TiVP4O14 (P1) was studied in DFT-PBE, where its unit cell volume (20 atoms) equals 267.2 Å³ and its volume per atom equals 13.36 Å³.
rhombohedral barium platinum gold arsenide Ba3PtAu2As3 (R32, #155) was studied in DFT-PBEsol, where its unit cell volume (hexagonal axes) equals 707.7 Å³ and its number of atoms in the cell equals 27.
Sc2Sb2SeTe5 (Cm) was studied in PBE+D3(BJ), where its unit cell volume (20 atoms) equals 556.8 Å³.
Within r²SCAN+rVV10, monoclinic tin cadmium oxide Sn2CdO3 (P21/m, #11) (remark: doubtful: two programs disagree under rev-vdW-DF2) is found to have a unit cell volume of 206.5 Å³ and a number of formula units Z of 2.